First-principles data

- LiNb$_{13}$O$_{33}$ (No. 12), shear strain of +2.25% between the [100] and [010] directions: BEEF-vdW (remark: doubtful: the cells may differ in a second way, such as a distortion that only some of them made, so their differences needn't come from the stated change) harmonic average of the effective mass of holes over crystal directions 8.080 m_e
- HfTiSnS6 (Cm): rev-vdW-DF2 harmonic average of the effective mass of holes over crystal directions 0.749 m_e
- Be$_{2}$CuInTe$_{4}$ (No. 121): MS2 harmonic average of the effective mass of holes over crystal directions 0.266 m_e
- LiCoSi$_{2}$O$_{6}$ (No. 146): HSE06 (remark: doubtful) harmonic average of the effective mass of holes over crystal directions 2.295 m_e
- NaZnCdAlSe$_{3}$S (No. 1): LDA (remark: doubtful) harmonic average of the effective mass of holes over crystal directions 0.381 m_e
- Mg$_{2}$Ag$_{2}$Ga$_{2}$Se$_{3}$S$_{3}$ (No. 1): r2SCAN harmonic average of the effective mass of holes over crystal directions 0.997 m_e, highest zone-center phonon frequency of the computed cell 389.8 cm⁻¹, MgAgGaSe$_{3}$–MgAgGaS$_{3}$ mixing energy (Cm endmembers as reference) 4.635 meV/atom
- Li$_{3}$Nb$_{2}$BiO$_{9}$ (No. 164): r2SCAN harmonic average of the effective mass of holes over crystal directions 1.695 m_e
- LaNa$_{2}$BiS$_{4}$ (No. 2), under uniaxial strain of -3% in the [001] direction, other dimensions fixed: PBEsol harmonic average of the effective mass of holes over crystal directions 1.002 m_e, strain-induced change in total energy 6.082 meV/atom, uniaxial stress σ (positive in tension) -2.708 GPa
- Mg$_{2}$HgZn$_{2}$Te$_{5}$ (No. 44): SOGGA harmonic average of the effective mass of holes over crystal directions 0.372 m_e
- Ba3SrSi2O8 (Amm2): PBEsol harmonic average of the effective mass of holes over crystal directions 1.637 m_e
- CsBe$_{4}$P$_{3}$ (No. 123): LAK harmonic average of the effective mass of holes over crystal directions 0.345 m_e
- Mn2SiSe4 (I-42m): PBEsol+SOC (remark: doubtful) harmonic average of the effective mass of holes over crystal directions 1.905 m_e
- C$_{7}$H$_{8}$S (No. 4): r2SCAN+rVV10 harmonic average of the effective mass of holes over crystal directions 4.900 m_e
- Li3YAs2 (P-3m1): r2SCAN harmonic average of the effective mass of holes over crystal directions 0.287 m_e, Hill-averaged shear modulus G$_{H}$ 49.72 GPa, polycrystalline Young's modulus (Hill) 116.2 GPa, c$_{11}$ 133.1 GPa, c$_{12}$ 25.41 GPa
- HfSnPtSe$_{6}$ (No. 146): r2SCAN+rVV10 harmonic average of the effective mass of holes over crystal directions 0.564 m_e
- RbBeSb (No. 187): PBEsol harmonic average of the effective mass of holes over crystal directions 0.306 m_e, Hill-averaged shear modulus G$_{H}$ 23.47 GPa, polycrystalline Young's modulus (Hill) 56.81 GPa, c$_{11}$ 92.06 GPa, c$_{12}$ 24.50 GPa
- CaInAlSe$_{4}$ (No. 82), (100)-plane biaxial strain: +2%: OFR2 harmonic average of the effective mass of holes over crystal directions 1.137 m_e, strain-induced change in total energy 2.556 meV/atom, average of the two in-plane principal stresses (tension taken as positive) 0.803 GPa
- SO3 (P21/c), +6.75% shear strain between [001] and [010]: r2SCAN+D3(BJ) harmonic average of the effective mass of holes over crystal directions 3.701 m_e, median optical excitation energy 11.61 eV, strain-induced change in total energy 1.927 meV/atom, shear stress component 0.732 GPa
- KLi$_{2}$SbSe$_{4}$ (No. 121): mBEEF harmonic average of the effective mass of holes over crystal directions 2.774 m_e
- ZnSe (No. 136), (100)-plane biaxial strain: +0.75%: LDA harmonic average of the effective mass of holes over crystal directions 0.343 m_e [observed: unstrained ZnSe (F-43m): hole mass 0.6 m_e (density-of-states)]
- Ag$_{2}$GeMoN$_{4}$ (No. 82): r2SCAN+rVV10 harmonic average of the effective mass of holes over crystal directions 1.116 m_e
- TiZr$_{2}$S$_{5}$Se (No. 8): rev-vdW-DF2 harmonic average of the effective mass of holes over crystal directions 0.362 m_e
- RbLi₂InBr₄Cl₂ (P1̄): HLE16 (remark: doubtful) harmonic average of the effective mass of holes over crystal directions 4.908 m_e
- Sc$_{2}$S$_{2}$Te (No. 71): r2SCAN+SOC harmonic average of the effective mass of holes over crystal directions 0.298 m_e
- Na$_{2}$ScBiS$_{4}$ (No. 10): r2SCAN+D3(BJ)-ATM (remark: doubtful) harmonic average of the effective mass of holes over crystal directions 0.822 m_e
- Pb$_{5}$STe$_{4}$ (No. 166): AK13 harmonic average of the effective mass of holes over crystal directions 0.180 m_e
- Ca$_{3}$V$_{2}$O$_{8}$ (No. 12): r2SCAN harmonic average of the effective mass of holes over crystal directions 2.352 m_e
- BaSrBi$_{4}$O$_{12}$ (No. 12), (001)-plane biaxial strain: -0.8%: PBEsol (remark: doubtful) harmonic average of the effective mass of holes over crystal directions 3.905 m_e
- KNa$_{2}$CdH$_{5}$ (No. 71): r2SCAN+D4 harmonic average of the effective mass of holes over crystal directions 0.502 m_e
- ZnCdSb$_{4}$ (No. 7): LDA harmonic average of the effective mass of holes over crystal directions 0.292 m_e, Hill-averaged shear modulus G$_{H}$ 20.72 GPa, polycrystalline Young's modulus (Hill) 53.90 GPa, highest zone-center phonon frequency of the computed cell 210.3 cm⁻¹, ZnSb$_{2}$–CdSb$_{2}$ mixing energy (Pna21 endmembers as reference) 5.469 meV/atom, Voigt-Reuss-Hill Poisson ratio ν$_{VRH}$ 0.301
- C$_{8}$H$_{10}$ (No. 14): OFR2 (remark: doubtful) harmonic average of the effective mass of holes over crystal directions 6.541 m_e
- YInTi$_{2}$O$_{7}$ (No. 74): r2SCAN (remark: doubtful) harmonic average of the effective mass of holes over crystal directions 1.017 m_e